Computed values

According to DFT-r2SCAN, Ni$_2$InTe in Pbcm, orthorhombic has a reflectance (450 nm) of 49 %, a reflectance (550 nm) of 55 %, a reflectance (633 nm) of 55 % and a reflectance (650 nm) of 56 %.